Ca2Pd3O8 (R-3m, rhombohedral), at 600 K by r2SCAN => median free path (heat carriers) 35 nm, median speed (heat carriers) 3.3 km/s, median lifetime (heat carriers) 9.6 ps
BaInAlTe4 (P4/nbm, tetragonal), at 300 K by r2SCAN+rVV10 => median free path (heat carriers) 35 nm, median speed (heat carriers) 1.4 km/s, median lifetime (heat carriers) 20 ps
Ca2Nb2O7 (P-1), at 300 K by r2SCAN => median free path (heat carriers) 17 nm, median speed (heat carriers) 2.7 km/s, median lifetime (heat carriers) 5.3 ps
In2AlAs3 (I-4m2, tetragonal), at 600 K by r2SCAN+rVV10 => median free path (heat carriers) 110 nm, median speed (heat carriers) 2.3 km/s, median lifetime (heat carriers) 49 ps
Cd4Te3Se (P-43m), at 300 K by r2SCAN+rVV10 => median free path (heat carriers) 90 nm, median speed (heat carriers) 1.6 km/s, median lifetime (heat carriers) 65 ps
SrCa2Bi2 (P-3m1, trigonal), at 600 K by r2SCAN+rVV10 => median free path (heat carriers) 22 nm, median speed (heat carriers) 1.7 km/s, median lifetime (heat carriers) 12 ps
BaSb2O6 (P-31m, trigonal), at 300 K by r2SCAN => median free path (heat carriers) 26 nm, median speed (heat carriers) 2.7 km/s, median lifetime (heat carriers) 12 ps
Sr2Hf3S8 (C2/m, monoclinic), at 600 K by r2SCAN+rVV10 => median free path (heat carriers) 28 nm, median speed (heat carriers) 2.2 km/s, median lifetime (heat carriers) 12 ps
Ca3CrN3 (Cmcm, orthorhombic), at 600 K by r2SCAN => median free path (heat carriers) 18 nm, median speed (heat carriers) 3.7 km/s, median lifetime (heat carriers) 3.7 ps
CrN (P63/mmc, hexagonal), at 600 K by r2SCAN => median free path (heat carriers) 54 nm, median speed (heat carriers) 5.0 km/s, median lifetime (heat carriers) 9.7 ps
Cu3TaTe4 (P-43m, cubic), at 300 K by r2SCAN+rVV10 => median free path (heat carriers) 83 nm, median speed (heat carriers) 1.6 km/s, median lifetime (heat carriers) 48 ps
La2FeSbO7 (Imma, orthorhombic), at 600 K by r2SCAN+U => median free path (heat carriers) 7.4 nm, median speed (heat carriers) 3.0 km/s, median lifetime (heat carriers) 2.1 ps
Rb3FeO3 (C2/m), at 300 K by r2SCAN+U => median free path (heat carriers) 6.0 nm, median speed (heat carriers) 1.9 km/s, median lifetime (heat carriers) 3.2 ps
HfZr2Pd4Sb4 (I-42m), at 300 K by r2SCAN => median free path (heat carriers) 93 nm, median speed (heat carriers) 2.2 km/s, median lifetime (heat carriers) 33 ps
AlSe (P-6m2, hexagonal), at 600 K by r2SCAN+rVV10 => median free path (heat carriers) 47 nm, median speed (heat carriers) 2.4 km/s, median lifetime (heat carriers) 17 ps
Gd3InO6 (Cmc21), at 300 K by r2SCAN => median free path (heat carriers) 50 nm, median speed (heat carriers) 2.5 km/s, median lifetime (heat carriers) 16 ps
CaBi2RuO8 (P2/m, monoclinic), at 300 K by r2SCAN => median free path (heat carriers) 17 nm, median speed (heat carriers) 2.8 km/s, median lifetime (heat carriers) 6.3 ps
K3Cu3As2 (R-3m), at 300 K by r2SCAN => median free path (heat carriers) 9.3 nm, median speed (heat carriers) 2.1 km/s, median lifetime (heat carriers) 4.0 ps
PtGe2 (Pnnm, orthorhombic), at 300 K by r2SCAN => median free path (heat carriers) 70 nm, median speed (heat carriers) 2.4 km/s, median lifetime (heat carriers) 27 ps
alpha-Bi2Ti4O11, at 300 K by r2SCAN => median free path (heat carriers) 5.3 nm, median speed (heat carriers) 2.1 km/s, median lifetime (heat carriers) 3.9 ps
BiZn2VO6 (P-1, triclinic), at 300 K by r2SCAN => median free path (heat carriers) 16 nm, median speed (heat carriers) 2.1 km/s, median lifetime (heat carriers) 7.2 ps
CoGe(BO3)2 (R-3, rhombohedral), at 600 K by r2SCAN+U => median free path (heat carriers) 21 nm, median speed (heat carriers) 4.4 km/s, median lifetime (heat carriers) 4.4 ps
PtSc6O12 (R-3, rhombohedral), at 300 K by r2SCAN => median free path (heat carriers) 36 nm, median speed (heat carriers) 3.7 km/s, median lifetime (heat carriers) 6.9 ps
BeZnSn2As4 (I-42m, tetragonal), at 600 K by r2SCAN => median free path (heat carriers) 87 nm, median speed (heat carriers) 2.3 km/s, median lifetime (heat carriers) 32 ps